AuAgNa2Te2 (P-6m2, No. 187)
functional: DFT (PBEsol)
volume of the unit cell (6 atoms): 155.1 Å³

CaPd2SiAs (I4mm)
functional: DFT (r2SCAN)
conventional cell volume: 179.5 Å³
number of formula units Z: 2

protactinium metal (Pa) (Pm-3n, No. 223)
functional: DFT (r2SCAN)
volume of the unit cell (8 atoms): 194.2 Å³
volume per atom: 24.28 Å³

SnMgCu2Te4 (I-42m, No. 121)
functional: DFT (r2SCAN)
volume of the unit cell: 480.0 Å³
number of atoms in the cell: 16

RuFeSr2O6 (Fm-3m, No. 225)
functional: DFT (r2SCAN)
cell volume: 482.4 Å³
number of formula units Z: 4

GeO2 (I41/amd)
functional: DFT (PBE)
volume of the unit cell (12 atoms): 130.1 Å³

As2SeS2 (Cm, No. 8)
functional: r²SCAN+rVV10
cell volume V: 448.7 Å³
number of atoms in the cell: 20

Cr2Tl3KO8 (P-3m1, No. 164)
functional: DFT (r2SCAN)
cell volume (Z = 1): 248.6 Å³

wurtzite cadmium(II) oxide
functional: PET-OMat-S+D3(BJ) (machine-learned potential)
unit-cell volume (Z = 2): 66.77 Å³
volume per atom: 16.69 Å³

CaSn5Cl12 (C2/m)
functional: r²SCAN+rVV10
conventional cell volume (Z = 2): 1043 Å³

TaIr2Te2 (Pbam)
functional: r²SCAN+rVV10
unit-cell volume: 430.6 Å³
number of formula units Z: 4

SrZnC2N4 (I4_1/acd, No. 142)
functional: r²SCANh
unit cell volume (Z = 8): 819.8 Å³
volume per atom: 12.81 Å³

strontium dioxide (SrO2) (Immm, No. 71)
functional: r²SCAN+D3(BJ)-ATM
unit-cell volume (Z = 2): 90.46 Å³
volume per atom: 15.08 Å³

beryllium sulphide (BeS) (P-3m1, No. 164)
functional: HSE06+D3
cell volume (4 atoms): 63.12 Å³
volume per atom: 15.78 Å³

C6H4HgN4S2 (C2/c, No. 15)
functional: r²SCAN+rVV10
unit-cell volume: 900.3 Å³
number of atoms in the cell: 68
volume per atom: 13.24 Å³

Sn3PdBa (Fmm2, No. 42)
functional: hybrid DFT (HSE06)
unit cell volume (20 atoms): 543.4 Å³